Computed values

compound, space group, functional, remark, result
TlSr2YBr8, P2/m, r²SCAN+rVV10, -, volume of the conventional unit cell 438.5 Å³; number of formula units Z 1
Ba3Ge2Si2, Immm, r2SCAN meta-GGA, -, conventional cell volume 410.9 Å³; number of formula units Z 2
CrOF2, C2/c, AM05, -, conventional cell volume (16 atoms) 177.4 Å³
K2Ba3Se6, Pmm2, r²SCAN+rVV10, -, volume of the unit cell (Z = 1) 376.6 Å³; volume per atom 34.24 Å³
CaCuP, P63/mmc, DFT (PBEsol), -, unit cell volume 106.8 Å³; number of formula units Z 2
YTlGeI6, P312, DFT-LDA, -, cell volume 350.1 Å³; number of atoms in the cell 9
SrH2, Fm-3m, PET-OMAD-S (machine-learned potential), -, cell volume (Z = 4) 193.6 Å³; volume per atom 16.14 Å³
Sr8Sb5S, I-4, r²SCAN+rVV10, -, volume of the unit cell 950.3 Å³; number of formula units Z 2; volume per atom 33.94 Å³
Li2MgZnH6, R3, HISS, -, cell volume V (hexagonal axes) 265.4 Å³; number of atoms in the cell 30
Co2AgAl, Fmmm, DFT (PBEsol), doubtful: it relaxed to a cell whose proportions differ from the given one's by over 8%, cell volume (Z = 4) 202.1 Å³
CsLiS, P63/mmc, DFT-LDA, -, conventional cell volume 153.8 Å³; number of atoms in the cell 6
HfSn2S5Se, Cm, r²SCAN+rVV10, -, cell volume V (18 atoms) 423.0 Å³
La6O8(O2), P-1, r2SCAN meta-GGA, -, cell volume (Z = 1) 269.8 Å³
Hf6FeTeS, P-6, DFT (PBEsol), -, cell volume V 166.0 Å³; number of atoms in the cell 9
CeAgCl5, C2/c, r²SCAN+rVV10, -, unit-cell volume 775.0 Å³; number of atoms in the cell 28; volume per atom 27.68 Å³
MgZn2O3, Cm, PET-OMat-S (machine-learned potential), -, unit cell volume 296.3 Å³; number of atoms in the cell 24